DFT results

TlPdNpTe3 (P21/m, no. 11) / r²SCAN+rVV10 / magnetic moment per formula unit: 0.00 μB
Pd4Cu5Al (P-1, no. 2) / DFT-r2SCAN / magnetic moment per formula unit: 0.00 μB
Sc6Ni2Sb (Immm, no. 71) / DFT-r2SCAN / net magnetic moment: 0.7 μB per formula unit
Sn2OIF (P21/c) / DFT-r2SCAN / total magnetic moment per formula unit: 0.00 μB
PtNi7 (Cmmm, no. 65) / DFT-PBEsol (remark: another spin order may be lower) / net magnetic moment: 4.83 μB/formula unit
TaVW6S12Se4 (Imm2, no. 44) / r²SCAN+D3(BJ) (remark: another spin order may be lower) / magnetic moment: 1.97 μB/formula unit
RbOs2O6 (Fd-3m, no. 227) / DFT-r2SCAN / magnetic moment: 0.00 μB/formula unit
V2Fe (I4/mmm, no. 139) / DFT-PBEsol / total spin moment per formula unit: 0.21 μB
CrNb12O12 (Im-3m, no. 229) / DFT-r2SCAN / total magnetic moment per formula unit: 3.07 μ_B
SrPd2P2 (I4/mmm, no. 139) / DFT-PBE / net magnetic moment: 0.00 μB per formula unit
DyReB3 (P21/m, no. 11) / DFT-PBE (remark: 4f moments left out) / total magnetic moment per formula unit: 0.00 μB
Ba2NpNbO6 (C2/m) / r²SCAN+U / magnetic moment: 0.00 μB per formula unit
Hf3Mo2CrN6 (P3m1) / DFT-HSE06 (remark: not the ground state) / magnetic moment: 2.31 μB per formula unit
Ru7Al2 (P-3m1, no. 164) / optB88-vdW+SOC (remark: another spin order may be lower) / total magnetization: 1.45 μB per formula unit
Mn2Co3Al (P-3m1, no. 164) / DFT-PBEsol / net magnetic moment: 8.00 μB/formula unit
Rb2RuTe3O12 (R-3m, no. 166) / DFT-r2SCAN / magnetic moment: 0.00 μB per formula unit
FeCoNi2 (P4/mmm, no. 123) / HSE12s / total magnetic moment: 6.57 μB per formula unit
TlAcSe2 (R-3m, no. 166) / r²SCANh / net magnetic moment: 0.00 μB per formula unit
PtGa2O5 (C2/c, no. 15) / DFT-HSE06 / magnetic moment: 0.00 μB/formula unit
TaCo (Pm-3m, no. 221) / SOGGA (remark: not the ground state) / magnetic moment: 1.62 μB/formula unit
CsThBrCl4 (P21/c, no. 14) / r²SCAN+rVV10 / magnetic moment: 0.00 μB per formula unit
HfZrFe2Ir2Al2 (P-4m2, no. 115) / DFT-r2SCAN / total spin moment per formula unit: 0.00 μB
TiAu2Cd (Fm-3m, no. 225) / DFT-r2SCAN / total spin moment: 0.00 μB/formula unit
V3SiN (Cmcm, no. 63) / r²SCAN+rVV10 / total spin moment: 0.00 μB/formula unit
G-phase Sc6Co16Si7 / DFT-r2SCAN / total magnetic moment: 0.00 μB per formula unit
FeCo2Rh (Pmm2, no. 25) / DFT-r2SCAN (remark: not the ground state) / magnetic moment: 7.61 μB/formula unit
Ba5Co5O13Cl (C2/m, no. 12) / r²SCAN+U / net magnetic moment: 1.00 μB/formula unit
La2InFeO6 (R-3, no. 148) / DFT (LDA) (remark: not the ground state) / magnetic moment per formula unit: 5.00 μB
Cs3K2UO6 (C2/m) / DFT-r2SCAN / magnetic moment: 1.00 μB per formula unit
CaMn2Sb2 (P-3m1, no. 164) / DFT-r2SCAN (remark: not the ground state; doubtful: it relaxed to a cell whose proportions differ from the given one's by over 8%) / total magnetic moment: 9.84 μB/formula unit
LiCrN2 (I-42d, no. 122) / SCAN / net moment per formula unit: 1.0 μB
BaB2S4 (Cc) / r²SCAN+rVV10 / net magnetic moment: 0.00 μB/formula unit